Calculated properties

| Formula | Symmetry | Case | Functional | Result |
|---|---|---|---|---|
| (100) Ta2Mn3S8 surface | Pbam | S-terminated, with Mn, S, S, Ta and S beneath | r2SCAN | WF 5.05 eV |
| Cmcm TiSi2(010) on P-3m1 Ta2C(10-10) | - | - | r2SCAN+rVV10 | work of separation per unit area 4.86 J m⁻²; shortest film–substrate distance 2.47 Å; CPD 0.90 eV |
| CuAuK2Se2 | C2/m | +1.5% isotropic strain within the (010) plane | HLE17 | calculated bandgap 2.37 eV |
| tetragonal HfSiO4(100)/tetragonal Bi2O2Se(101) heterointerface | - | - | r2SCAN+rVV10 with HSE06 band edges | VBM of HfSiO4 relative to Bi2O2Se -4.41 eV; CBM of HfSiO4 relative to Bi2O2Se 1.94 eV |